Calculated properties

compound, space group, theory, result
LuNi2B2C, #139, PBEsol, unit cell volume 123.0 Å³; number of formula units Z 2
C10H10Cl3MnN2O, #2, r2SCAN+rVV10, unit cell volume 598.9 Å³; number of formula units Z 2
TiSi17N24, #6, r2SCAN, unit cell volume 443.9 Å³; number of formula units Z 1
SrCa2Zn2P4, C2/m, MACE-MPA-0 (machine-learned potential), unit cell volume 389.9 Å³; number of formula units Z 2
Ba4In2F, #139, r2SCAN, unit-cell volume (14 atoms) 554.0 Å³; volume per atom 39.57 Å³
TaTiSi4, #38, PET-OMat-S (machine-learned potential), unit cell volume 176.3 Å³; number of formula units Z 2
Ba3V4O12, Cmm2, r2SCAN+U, unit cell volume (Z = 2) 505.0 Å³
antiperovskite Li3SeH, -, LDA, volume of the conventional unit cell 56.69 Å³; number of atoms in the cell 5
Au2InSn7, #1, r2SCAN, volume of the unit cell 253.2 Å³; number of atoms in the cell 10
LaAuSb2, P4/nmm, optB88-vdW, volume of the unit cell 212.7 Å³; number of formula units Z 2
Ta8Rh, #148, r2SCAN, cell volume (hexagonal axes) 471.4 Å³; number of atoms in the cell 27
LaCoGe, #129, r2SCAN, cell volume 127.0 Å³; number of formula units Z 2